Computed values

Within PBEsol, alpha-MgH2 [P42/mnm] (+1% uniaxial strain along [110]) (remark: doubtful) is found to have a uniaxial stress (tension positive) of 0.945 GPa.